First-principles data

crystal; symmetry; case; functional; remark; energy of formation [eV]
Ba3Sc2O7; I4/mmm; neutral Ba self-interstitial, 24-atom cell, from the pure elements; SCAN+rVV10; doubtful: it includes the strain energy of another functional's geometry; -2.92
CaLaPt; F-43m; neutral Ca vacancy, Ca-rich; r2SCAN; -; 0.49
Rb2CrH5; P4/mmm; neutral Rb vacancy, 32-atom cell, from the pure elements; r2SCAN; not the ground state; 3.76
Ag2CdGeTe4; I-4; neutral Ag monovacancy (site 1 of 2), 32-atom cell, from the pure elements; HSE06; doubtful: it includes the strain energy of another functional's geometry; 1.14
MgS; F-43m; neutral Li interstitial, 54-atom cell, Mg-rich; HSE06; doubtful: it includes the strain energy of another functional's geometry; 0.88
Nb2MnPd9; P4/mmm; neutral antisite Mn on the Pd sublattice (site 3 of 4), 24-atom cell, from the pure elements; SevenNet-l3i5 (machine-learned potential); -; 0.57
SnGeSi8; P1; neutral Si vacancy (site 2 of 8), 30-atom cell, from the pure elements; vdW-DF-cx; doubtful: it includes the strain energy of another functional's geometry; 1.91
Ba3Zn2As4; C2/m; neutral Zn monovacancy, Zn-rich; r²SCAN+rVV10; -; 1.65
Ba2HfO4; I4/mmm; neutral O vacancy, site 4e at 0 0 0.16, O-rich; r2SCAN; -; 6.70
Sc2S3; C2/c; neutral O interstitial defect, 30-atom cell, Sc-rich; PBEsol; -; -1.07
Y3Zn; P4/mmm; neutral O interstitial defect, 32-atom cell, Y-rich; PBEsol; -; -5.94
UNi4Zn; F-43m; neutral U monovacancy, 24-atom cell, from the pure elements; PBEsol; -; 2.44
LaGeI; P-3m1; neutral Ge monovacancy, 24-atom cell, from the pure elements; MACE-MPA-0 (machine-learned potential); doubtful: it includes the strain energy of another functional's geometry; 0.32
SrW4O12; Im-3m; neutral O monovacancy, 34-atom cell, from the pure elements; r2SCAN; -; 5.87
ordered Ge0.3125Si0.6875; P3m1; neutral Si monovacancy (site 7 of 11), 64-atom cell, Si-rich; PET-OMAD-S (machine-learned potential); doubtful: the cell, or its vacuum, may be too small for this result; 2.93
ordered W0.5Mo0.5P1.25As0.75; Cm; neutral P monovacancy (next to 2 Mo, 1 P and 2 W), 36-atom cell, from the pure elements; r²SCAN+SOC; doubtful: it includes the strain energy of another functional's geometry; 3.60